DFT results

DFT (r2SCAN) gives cubic Ra$_{2}$YMoO$_{6}$ (Fm$\bar{3}$m) (-1.5% (001) biaxial strain) an electronic DOS in a window of about ±0.2 eV centered on the Fermi energy of 0.379 states/eV per atom, a strain energy per atom of 7.019 meV/atom and a mean biaxial stress (tension positive) of -5.106 GPa.
DFT-LDA gives the (110) surface plane of tetragonal HfZr$_{3}$NbN$_{5}$ (I4mm) (slab thickness = 9.0 Å) (remark: doubtful: the cells may differ in a second way, such as a distortion that only some of them made, so their differences needn't come from the stated change) an electronic DOS in a window of about ±0.2 eV centered on the Fermi energy of 0.276 states/eV per atom.
DFT (PBEsol) gives HfNbW2N4 (P3m1, no. 156) an electronic DOS in a window of about ±0.2 eV centered on the Fermi energy of 0.454 states/eV per atom, a Hill shear modulus of 136.6 GPa, a modulus of elasticity (Hill average) of 361.7 GPa, an elastic modulus C$_{11}$ of 595.1 GPa, an elastic modulus C$_{12}$ of 231.9 GPa and an elastic modulus C$_{13}$ of 214.4 GPa.
r2SCAN+rVV10 predicts that orthorhombic TaNi$_{5}$ (Cmmm) has an electronic DOS in a window of about ±0.2 eV centered on the Fermi energy of 0.789 states/eV per atom.
DFT (r2SCAN) predicts that WC-type molybdenum mononitride has an electronic DOS in a window of about ±0.2 eV centered on the Fermi energy of 0.533 states/eV per atom and a mean Fermi speed of 6.453 10⁵ m/s.
DFT (PBEsol) gives hexagonal Pt$_{3}$Al (P$\bar{6}$m2) an electronic DOS in a window of about ±0.2 eV centered on the Fermi energy of 0.484 states/eV per atom, a ħω_p (directional average) of 6.394 eV, a free-carrier plasma energy in the ab plane of 7.006 eV, a c-axis Drude plasma frequency of 4.951 eV, an orientationally averaged ρλ figure of merit of 8.808 10⁻¹⁶ Ω m² and a basal-plane ρλ of 7.071 10⁻¹⁶ Ω m².
LDA+SOC predicts that monoclinic ordered TiSi$_{0.5}$Ge$_{0.5}$ (P2/m) has an electronic DOS in a window of about ±0.2 eV centered on the Fermi energy of 0.621 states/eV per atom.
DFT (r2SCAN) gives hexagonal Sc$_{3}$RuIr$_{2}$Ga$_{3}$ (P$\bar{6}$2m) (remark: doubtful) an electronic DOS in a window of about ±0.2 eV centered on the Fermi energy of 0.743 states/eV per atom.
DFT (r2SCAN) gives rhombohedral CaBiSeS (R3m) an electronic DOS in a window of about ±0.2 eV centered on the Fermi energy of 0.578 states/eV per atom and a mean Fermi speed of 3.957 10⁵ m/s.
BLYP predicts that monoclinic Sr$_{2}$Ag$_{3}$In (Cm) (with the lattice vectors of Ba$_{2}$Ag$_{3}$In) has an electronic DOS in a window of about ±0.2 eV centered on the Fermi energy of 0.595 states/eV per atom.
hybrid DFT (HSE06) gives orthorhombic Lu$_{3}$Bi$_{3}$Al$_{2}$N (Fmm2) (with the lattice vectors of Lu$_{3}$Sc$_{3}$Al$_{2}$N) an electronic DOS in a window of about ±0.2 eV centered on the Fermi energy of 0.350 states/eV per atom.
hybrid DFT (HSE06) gives cubic PdCu$_{2}$Al (F$\bar{4}$3m) an electronic DOS in a window of about ±0.2 eV centered on the Fermi energy of 0.266 states/eV per atom, a mean Fermi speed of 12.84 10⁵ m/s, a Hill shear modulus of 30.06 GPa, a modulus of elasticity (Hill average) of 84.35 GPa, an elastic modulus C$_{11}$ of 149.8 GPa and an elastic modulus C$_{12}$ of 143.0 GPa.